{"compound": "InSb2O4Br", "space_group": "P4/mmm, tetragonal", "method": "r2SCAN", "energy above hull (E_hull) [meV/atom]": 20, "crystal binding energy relative to isolated atoms [eV per atom]": 3.96, "theoretical density [g/cm3]": 6.58, "formation energy with SOC [eV per atom]": -1.421}
{"compound": "C8H6Br2Cu2N4", "space_group": "P21/c, monoclinic", "method": "r²SCAN+rVV10", "energy above hull (E_hull) [meV/atom]": 294, "crystal binding energy relative to isolated atoms [eV per atom]": 4.80, "theoretical density [g/cm3]": 2.74}
{"compound": "KHg2NpBr8", "space_group": "P-1, triclinic", "method": "r²SCAN+rVV10", "energy above hull (E_hull) [meV/atom]": 79, "crystal binding energy relative to isolated atoms [eV per atom]": 2.78, "theoretical density [g/cm3]": 5.32, "formation energy with SOC [eV per atom]": -1.163}
{"compound": "MgMn3Cl8", "space_group": "R-3m", "method": "r²SCAN+U+rVV10", "energy above hull (E_hull) [meV/atom]": 1, "theoretical density [g/cm3]": 2.88}
{"compound": "CsCaPuBr6", "space_group": "P-31c, trigonal", "method": "r²SCAN+U", "energy above hull (E_hull) [meV/atom]": 19, "theoretical density [g/cm3]": 3.80}
{"compound": "YRhNpO6", "space_group": "P-31c", "method": "r²SCAN+U", "energy above hull (E_hull) [meV/atom]": 51, "theoretical density [g/cm3]": 7.29}
{"compound": "Mn2ZrF8·6H2O", "space_group": "C2/c, monoclinic", "method": "r²SCAN+U+rVV10", "energy above hull (E_hull) [meV/atom]": 0.0, "theoretical density [g/cm3]": 2.93}
{"compound": "Ca3MnN3", "space_group": "P63/m", "method": "r2SCAN", "energy above hull (E_hull) [meV/atom]": 24, "crystal binding energy relative to isolated atoms [eV per atom]": 4.43, "theoretical density [g/cm3]": 3.25}
{"compound": "Sr4SiAt4", "space_group": "C2/m, monoclinic", "method": "r²SCAN+rVV10", "energy above hull (E_hull) [meV/atom]": 0.0, "theoretical density [g/cm3]": 5.35, "formation energy with SOC [eV per atom]": -1.234}
{"compound": "C6H9N3O5", "space_group": "P-1", "method": "r²SCAN+rVV10", "energy above hull (E_hull) [meV/atom]": 147, "crystal binding energy relative to isolated atoms [eV per atom]": 4.74, "theoretical density [g/cm3]": 1.67}
{"compound": "CdSnTeO6", "space_group": "P321", "method": "r2SCAN", "energy above hull (E_hull) [meV/atom]": 0.0, "crystal binding energy relative to isolated atoms [eV per atom]": 4.07, "theoretical density [g/cm3]": 6.67, "formation energy with SOC [eV per atom]": -1.436}
{"compound": "GeOSe", "space_group": "C2, monoclinic", "method": "r²SCAN+rVV10", "energy above hull (E_hull) [meV/atom]": 141, "crystal binding energy relative to isolated atoms [eV per atom]": 4.16, "theoretical density [g/cm3]": 4.20}
{"compound": "NaLi2CeCl6", "space_group": "R3, rhombohedral", "method": "r²SCAN+U", "energy above hull (E_hull) [meV/atom]": 40, "theoretical density [g/cm3]": 2.71}
{"compound": "CsH3F4", "space_group": "R-3c, rhombohedral", "method": "r2SCAN", "energy above hull (E_hull) [meV/atom]": 0.0, "crystal binding energy relative to isolated atoms [eV per atom]": 3.48, "theoretical density [g/cm3]": 2.92}
{"compound": "Ca2SiF8", "space_group": "C2/m, monoclinic", "method": "r2SCAN", "energy above hull (E_hull) [meV/atom]": 16, "crystal binding energy relative to isolated atoms [eV per atom]": 5.33, "theoretical density [g/cm3]": 3.21}
{"compound": "Rb2GdTmS4", "space_group": "P-3m1, trigonal", "method": "r²SCAN+rVV10", "remark": "4f levels left out", "energy above hull (E_hull) [meV/atom]": 3, "theoretical density [g/cm3]": 4.85, "total magnetization excluding the 4f moments of thulium [μB per formula unit]": 0.00}
{"compound": "SrMgSi2O6", "space_group": "C2/c, monoclinic", "method": "r2SCAN", "energy above hull (E_hull) [meV/atom]": 114, "crystal binding energy relative to isolated atoms [eV per atom]": 6.05, "theoretical density [g/cm3]": 3.25}
{"compound": "CaCrO4", "space_group": "I41/a", "method": "r2SCAN", "energy above hull (E_hull) [meV/atom]": 27, "crystal binding energy relative to isolated atoms [eV per atom]": 5.32, "theoretical density [g/cm3]": 3.51, "measured": "CaCrO4 (chromatite, I41/amd): density = 3.14 g/cm³"}
{"compound": "CaAgCu2F8", "space_group": "I-4, tetragonal", "method": "r2SCAN", "energy above hull (E_hull) [meV/atom]": 106, "crystal binding energy relative to isolated atoms [eV per atom]": 3.87, "theoretical density [g/cm3]": 4.65}
{"compound": "C26H26Cd2N4O10", "space_group": "P-1", "method": "r²SCAN+rVV10", "energy above hull (E_hull) [meV/atom]": 151, "crystal binding energy relative to isolated atoms [eV per atom]": 4.97, "theoretical density [g/cm3]": 1.99}
{"compound": "Ba6Au3Zn", "space_group": "P21/m", "method": "r2SCAN", "energy above hull (E_hull) [meV/atom]": 52, "crystal binding energy relative to isolated atoms [eV per atom]": 2.88, "theoretical density [g/cm3]": 5.82, "formation energy with SOC [eV per atom]": -0.482}
{"compound": "RbPbAs", "space_group": "P63mc, hexagonal", "method": "r²SCAN+rVV10", "energy above hull (E_hull) [meV/atom]": 0.0, "crystal binding energy relative to isolated atoms [eV per atom]": 2.78, "theoretical density [g/cm3]": 5.87, "formation energy with SOC [eV per atom]": -0.438}
{"compound": "RbKGeTeSe2", "space_group": "C2/m, monoclinic", "method": "r²SCAN+rVV10", "energy above hull (E_hull) [meV/atom]": 45, "crystal binding energy relative to isolated atoms [eV per atom]": 3.18, "theoretical density [g/cm3]": 3.82, "formation energy with SOC [eV per atom]": -0.892}
{"compound": "SrUSn2S6", "space_group": "R3, rhombohedral", "method": "r²SCAN+rVV10", "energy above hull (E_hull) [meV/atom]": 165, "crystal binding energy relative to isolated atoms [eV per atom]": 4.49, "theoretical density [g/cm3]": 4.71, "formation energy with SOC [eV per atom]": -1.171}
{"compound": "SrAgTaS4", "space_group": "P21/m, monoclinic", "method": "r²SCAN+rVV10", "energy above hull (E_hull) [meV/atom]": 74, "crystal binding energy relative to isolated atoms [eV per atom]": 4.91, "theoretical density [g/cm3]": 4.96, "formation energy with SOC [eV per atom]": -1.226}
{"compound": "Ag3HfF9", "space_group": "Cc", "method": "r2SCAN", "energy above hull (E_hull) [meV/atom]": 56, "crystal binding energy relative to isolated atoms [eV per atom]": 4.08, "theoretical density [g/cm3]": 6.23, "formation energy with SOC [eV per atom]": -2.318}
{"compound": "Tl3La2UTe6", "space_group": "C2/m, monoclinic", "method": "r²SCAN+rVV10", "energy above hull (E_hull) [meV/atom]": 1, "crystal binding energy relative to isolated atoms [eV per atom]": 4.21, "theoretical density [g/cm3]": 7.12, "formation energy with SOC [eV per atom]": -1.112}
{"compound": "C18H10CrO5", "space_group": "P-1, triclinic", "method": "r²SCAN+rVV10", "energy above hull (E_hull) [meV/atom]": 320, "crystal binding energy relative to isolated atoms [eV per atom]": 5.52, "theoretical density [g/cm3]": 1.68}
{"compound": "La2BiRhO6", "space_group": "P21/c, monoclinic", "method": "r2SCAN", "energy above hull (E_hull) [meV/atom]": 105, "crystal binding energy relative to isolated atoms [eV per atom]": 5.62, "theoretical density [g/cm3]": 7.93, "formation energy with SOC [eV per atom]": -2.314}
{"compound": "Rb2(AsF6)Br", "space_group": "C2/m, monoclinic", "method": "r2SCAN", "energy above hull (E_hull) [meV/atom]": 24, "crystal binding energy relative to isolated atoms [eV per atom]": 3.59, "theoretical density [g/cm3]": 3.51}
{"compound": "C6H16Cl2N2O3", "space_group": "P21, monoclinic", "method": "r²SCAN+rVV10", "energy above hull (E_hull) [meV/atom]": 122, "crystal binding energy relative to isolated atoms [eV per atom]": 4.12, "theoretical density [g/cm3]": 1.39}
{"compound": "NaLa2NpO6", "space_group": "P21/c", "method": "r²SCAN+U", "energy above hull (E_hull) [meV/atom]": 63, "theoretical density [g/cm3]": 6.70}